First-principles data

According to r2SCAN meta-GGA, WMo<sub>2</sub> (space group P4/mmm, no. 123) has a volume of the conventional unit cell of 94.35 Å³, a number of formula units Z of 2 and a volume per atom of 15.73 Å³.
According to PET-OMat-S (machine-learned potential), Fe<sub>6</sub>MnPt (space group P4/mmm, no. 123) has a cell volume of 96.37 Å³, a number of formula units Z of 1 and a volume per atom of 12.05 Å³.
At the PBE+D3(BJ) level, δ-H<sub>3</sub>AlO<sub>3</sub> shows a conventional cell volume (28 atoms) of 186.9 Å³.
At the PET-OMat-S (machine-learned potential) level, Ru2PtAl3 (space group P4/mmm) shows a volume of the unit cell of 83.08 Å³, a number of atoms in the cell of 6 and a volume per atom of 13.85 Å³.
At the DFT-LDA level, B1 indium nitride shows a unit cell volume (8 atoms) of 99.19 Å³.
According to AM05, LaAu (space group Pnma, no. 62) has a unit-cell volume of 212.5 Å³, a number of formula units Z of 4 and a volume per atom of 26.56 Å³.
According to HSE06 hybrid DFT, CaMg<sub>2</sub>PAs (space group P3m1, no. 156) has a unit-cell volume (5 atoms) of 111.9 Å³.
According to EAM (force field), PdPt<sub>2</sub>Ni<sub>2</sub> (space group Imm2, no. 44) has a cell volume V of 133.0 Å³ and a number of atoms in the cell of 10.
According to DFT (PBEsol), Ba3Ti2SnO9 (space group P-3m1) has a unit-cell volume of 194.8 Å³ and a number of atoms in the cell of 15.
At the r2SCAN meta-GGA level, La9Ni5O19 (space group Pmma) shows a volume of the conventional unit cell (66 atoms) of 866.6 Å³.
According to r2SCAN meta-GGA, RhTaO<sub>4</sub> (space group I4<sub>1</sub>md, no. 109) has a unit cell volume (24 atoms) of 269.3 Å³.
At the r2SCAN meta-GGA level, Sc4CN (space group P2/m) shows a unit cell volume (6 atoms) of 101.8 Å³ and a volume per atom of 16.97 Å³.
According to r2SCAN+rVV10, TeSe (space group P1, no. 1) has a conventional cell volume (Z = 3) of 181.0 Å³ and a volume per atom of 30.16 Å³.
At the r2SCAN meta-GGA level, Co<sub>2</sub>ZnC (space group R-3m, no. 166) shows a unit cell volume (hexagonal axes) of 122.0 Å³, a number of formula units Z of 3 and a volume per atom of 10.17 Å³.
At the BEEF-vdW level, B2 ruthenium aluminide shows a cell volume V (Z = 1) of 27.26 Å³ and a volume per atom of 13.63 Å³.
According to DFT (PBEsol), InGa3P4 (space group R3m) has a unit cell volume (hexagonal axes, 24 atoms) of 512.7 Å³.
According to HSE06 hybrid DFT, Mo<sub>2</sub>WB<sub>6</sub> (space group R-3m, no. 166) has a cell volume (hexagonal axes, 27 atoms) of 234.2 Å³.
According to r2SCAN+rVV10, C<sub>12</sub>H<sub>15</sub>NOS (space group P-1, no. 2) has a cell volume V (60 atoms) of 528.6 Å³.
According to DFT (PBEsol), ScTi<sub>4</sub>Ga<sub>5</sub> (space group P4/mmm, no. 123) has a unit-cell volume (10 atoms) of 156.0 Å³ and a volume per atom of 15.60 Å³.
According to DFT (PBE), HfZrN2 (space group P-6m2) has a unit cell volume of 47.76 Å³ and a number of formula units Z of 1.
According to MACE-MPA-0 (machine-learned potential), AgCuIn<sub>2</sub>SeS<sub>3</sub> (space group P1, no. 1) has a unit cell volume (8 atoms) of 195.2 Å³.
According to SevenNet-0 (machine-learned potential), D022 niobium trialuminide has a unit-cell volume (8 atoms) of 128.5 Å³.
According to DFT (PBE), double perovskite Ba<sub>2</sub>LuNbO<sub>6</sub> has a volume of the unit cell (40 atoms) of 599.5 Å³.
According to r2SCAN+rVV10, Na<sub>2</sub>PtGa (space group P6<sub>3</sub>/mmc, no. 194) has a unit cell volume of 162.5 Å³, a number of atoms in the cell of 8 and a volume per atom of 20.31 Å³.
According to PBE+U, LiTi<sub>2</sub>Ni<sub>6</sub>O<sub>13</sub> (space group R-3, no. 148) has a unit-cell volume (hexagonal axes, Z = 3) of 710.2 Å³.
According to DFT (PBEsol), ZrN (zirconium nitride) (space group P6<sub>3</sub>/mmc, no. 194) has a volume of the unit cell (Z = 2) of 49.10 Å³ and a volume per atom of 12.28 Å³.
According to r2SCAN+rVV10, C<sub>14</sub>H<sub>12</sub>N<sub>2</sub>O (space group P-1, no. 2) has a cell volume (Z = 2) of 523.7 Å³.
At the HSE06 hybrid DFT level, ZrSi<sub>5</sub>C<sub>4</sub>Ge<sub>2</sub> (space group P3m1, no. 156) shows a conventional cell volume of 169.8 Å³ and a number of atoms in the cell of 12.
At the DFT (PBEsol) level, HfZr2C3 (space group I4/mmm) shows a volume of the unit cell (Z = 2) of 150.7 Å³.
At the DFT (PBEsol) level, FePb<sub>2</sub>TaO<sub>6</sub> (space group I4/m, no. 87) (remark: not the ground state) shows a cell volume V of 252.6 Å³, a number of atoms in the cell of 20 and a volume per atom of 12.63 Å³.
According to HSE06 hybrid DFT, K<sub>8</sub>AgAuBr<sub>6</sub> (space group Immm, no. 71) has a unit cell volume of 1228 Å³ and a number of atoms in the cell of 32.
According to r2SCAN+U, Be<sub>4</sub>Co<sub>3</sub>Al<sub>5</sub>O<sub>16</sub> (space group Pm, no. 6) has a cell volume (Z = 1) of 227.9 Å³ and a volume per atom of 8.140 Å³.